Calculated properties

Q: What does DFT (r2SCAN) give for amorphous La0.9Hf0.1O1.55 on GaN (remark: a learned potential made the glass)?
A: The density of the dielectric is 6.41 g/cm3 and the electronic dielectric constant of the gate insulator is 4.19.

Task: estimate the DFT (r2SCAN) result for a-La0.8Al0.2O1.29N0.14 on 4H-SiC (remark: a learned potential made the glass).
Answer: density of the dielectric 5.644 g/cm3 and electronic dielectric constant of the gate insulator 4.203

Task: estimate the DFT (r2SCAN) result for a-MgO on 4H-SiC (remark: a learned potential made the glass).
Answer: density of the dielectric 2.91 g/cm3 and electronic dielectric constant of the gate insulator 2.90

Task: estimate the DFT (r2SCAN) result for amorphous Si2Tm2O7 on 4H-SiC (remark: a learned potential made the glass).
Answer: density of the dielectric 5.554 g/cm3 and electronic dielectric constant of the gate insulator 2.882

Q: What does DFT (r2SCAN) give for a-Ge0.9Al0.1O1.67N0.19 on Si (remark: a learned potential made the glass; this method failed its lab check)?
A: The density of the dielectric is 3.701 g/cm3 and the electronic dielectric constant of the gate insulator is 2.806.

Task: estimate the DFT (r2SCAN) result for a-Hf0.6Si0.4O2 on Si (remark: a learned potential made the glass; this method failed its lab check).
Answer: density of the dielectric 5.675 g/cm3 and electronic dielectric constant of the gate insulator 3.046

Task: estimate the DFT (r2SCAN) result for amorphous Ta2Zr2O9 on Si (remark: a learned potential made the glass; this method failed its lab check).
Answer: density of the dielectric 6.254 g/cm3 and electronic dielectric constant of the gate insulator 4.120

Task: estimate the DFT (r2SCAN) result for a-SrZrO3 on 4H-SiC (remark: a learned potential made the glass).
Answer: density of the dielectric 4.59 g/cm3 and electronic dielectric constant of the gate insulator 3.54

Q: What does DFT (r2SCAN) give for a-Y0.9Sc0.1O1.5 on 4H-SiC (remark: a learned potential made the glass)?
A: The density of the dielectric is 4.791 g/cm3 and the electronic dielectric constant of the gate insulator is 3.770.

Q: What does DFT (r2SCAN) give for a-B0.8Al0.2O1.5 on monolayer WS2 (remark: a learned potential made the glass; this method failed its lab check)?
A: The density of the dielectric is 1.843 g/cm3 and the electronic dielectric constant of the gate insulator is 2.093.

Task: estimate the DFT (r2SCAN) result for a-Si0.5Y0.5O1.5N0.17 on GaN (remark: a learned potential made the glass).
Answer: density of the dielectric 3.872 g/cm3 and electronic dielectric constant of the gate insulator 3.177

Task: estimate the DFT (r2SCAN) result for a-Hf0.7Ge0.3O2 on monolayer MoSe2 (remark: a learned potential made the glass; this method failed its lab check).
Answer: density of the dielectric 7.316 g/cm3 and electronic dielectric constant of the gate insulator 3.675